We ran r2SCAN+D4 on trigonal GaInAsSb (P3m1) and found that its unit cell volume is 340.7 Å³ and its number of formula units Z is 3. When orthorhombic RbKS (Pnma) is calculated with DFT (PBEsol), the unit cell volume (12 atoms) is 378.4 Å³. We ran SCAN on hexagonal La2YAlO6 (P-6m2) and found that its unit cell volume is 150.7 Å³ and its number of atoms in the cell is 10. When orthorhombic InAlF6 (Imma) is calculated with r2SCAN meta-GGA, the unit cell volume is 554.9 Å³ and the number of formula units Z is 4. We ran r2SCAN meta-GGA on monoclinic Hf4Si5Ge3 (Cm) and found that its unit cell volume is 403.3 Å³, its number of atoms in the cell is 24 and its volume per atom is 16.81 Å³. We ran rev-vdW-DF2 on hexagonal SrHgSi (P63/mmc) and found that its unit cell volume (Z = 2) is 158.0 Å³. We ran WC on magnesite (MgCO3) (R-3c) and found that its unit cell volume (hexagonal axes, 30 atoms) is 281.6 Å³ and its volume per atom is 9.387 Å³. When Mn2CoAl (F-43m) is calculated with DFT (PBEsol) (remark: doubtful), the unit cell volume is 179.9 Å³ and the number of atoms in the cell is 16. We ran SG4 on orthorhombic Si6C3Sn2Ge (Fmm2) and found that its unit cell volume (Z = 4) is 842.4 Å³. We ran DFT (PBEsol) on orthorhombic PbPdO2 (lead palladium oxide) (Imma) and found that its unit cell volume is 238.6 Å³ and its number of formula units Z is 4. We ran r2SCAN meta-GGA on ZrMnFe (Pm) and found that its unit cell volume (Z = 4) is 186.5 Å³ and its volume per atom is 15.54 Å³. When Au2AgNiIn2 (C2) is calculated with DFT (PBEsol), the unit cell volume is 213.7 Å³, the number of formula units Z is 2 and the volume per atom is 17.81 Å³.